According to r²SCAN, BaBOF3 (space group Cc) has a formation energy ΔEcp relative to the most competing phases of 7 meV/atom.
At the r2SCAN+rVV10 level, monoclinic Sr2NbO3N (space group Cc, #9) shows a formation energy ΔEcp relative to the most competing phases of 31 meV/atom.
According to r2SCAN+U, rhombohedral BaLaCoPdO6 (space group R-3, #148) has a formation energy ΔEcp relative to the most competing phases of 35 meV/atom.
According to r²SCAN, orthorhombic Ca2BiVO6 (space group Cmc2_1, #36) has a formation energy ΔEcp relative to the most competing phases of -40 meV/atom.
According to HSE, β-LiAsSe2 has a formation energy ΔEcp relative to the most competing phases of 8 meV/atom.
At the r²SCAN level, monoclinic CuMn2F6 (space group C2/m, #12) shows a formation energy ΔEcp relative to the most competing phases of 54 meV/atom.
According to r²SCAN, orthorhombic MnO2 (space group Pbcn, #60) has a formation energy ΔEcp relative to the most competing phases of 15 meV/atom.
According to r²SCAN, tetragonal SrCaZnIn7 (space group P4mm, #99) has a formation energy ΔEcp relative to the most competing phases of 28 meV/atom.
At the r2SCAN+D4 level, monoclinic PCl4 (space group P2_1, #4) shows a formation energy ΔEcp relative to the most competing phases of 25 meV/atom.
At the r2SCAN+rVV10 level, CsHg2ScCl6 (space group I-4m2) shows a formation energy ΔEcp relative to the most competing phases of 220 meV/atom.
At the GGA-PBE level, MnRu4Si3 (space group P4/mmm) shows a formation energy ΔEcp relative to the most competing phases of 12 meV/atom.
At the r²SCAN level, tetragonal RaCaPb2F8 (space group I-4m2, #119) shows a formation energy ΔEcp relative to the most competing phases of 38 meV/atom.
At the HSE06+D3 level, monoclinic Cu3I2Cl (space group Cc, #9) shows a formation energy ΔEcp relative to the most competing phases of 14 meV/atom.
According to r²SCAN, tetragonal NaCuH3 (space group I4/mmm, #139) has a formation energy ΔEcp relative to the most competing phases of 53 meV/atom and an electronic density of states at the Fermi level N(EF) of 0.11 per eV per atom.
At the r²SCAN level, trigonal CaBeO2 (space group P3_121, #152) shows a formation energy ΔEcp relative to the most competing phases of 33 meV/atom.
According to r2SCAN+U, orthorhombic LiNi2O4 (space group Imma, #74) has a formation energy ΔEcp relative to the most competing phases of 198 meV/atom and an electronic density of states at the Fermi level N(EF) of 0.23 per eV per atom.
At the r2SCAN+rVV10 level, triclinic La3AsO4(AsO4)(N3) (space group P1, #1) shows a formation energy ΔEcp relative to the most competing phases of 165 meV/atom.
At the r²SCAN level, rhombohedral MgAu2Sn3Bi3 (space group R3m, #160) shows a formation energy ΔEcp relative to the most competing phases of 73 meV/atom and an electronic density of states at the Fermi level N(EF) of 0.30 per eV per atom.
According to r²SCAN, orthorhombic Y2Ir3Si5 (space group Ibam, #72) has a formation energy ΔEcp relative to the most competing phases of -43 meV/atom and an electronic density of states at the Fermi level N(EF) of 0.33 per eV per atom.
At the r²SCAN level, orthorhombic RbAgO2 (space group Pmmm, #47) shows a formation energy ΔEcp relative to the most competing phases of 17 meV/atom.
At the r2SCAN+rVV10 level, cubic Rb6NaO2I (space group Fm-3m, #225) shows a formation energy ΔEcp relative to the most competing phases of 115 meV/atom.
According to r²SCAN, monoclinic PdPS (space group P2_1/c, #14) has a formation energy ΔEcp relative to the most competing phases of 33 meV/atom.
At the r²SCAN level, Fe3Pt (space group P63/mmc) shows a formation energy ΔEcp relative to the most competing phases of 91 meV/atom and an electronic density of states at the Fermi level N(EF) of 0.72 per eV per atom.
According to r2SCAN+rVV10, hexagonal Hf3Zr2CoSb3 (space group P6_3/mcm, #193) has a formation energy ΔEcp relative to the most competing phases of 65 meV/atom and an electronic density of states at the Fermi level N(EF) of 0.55 per eV per atom.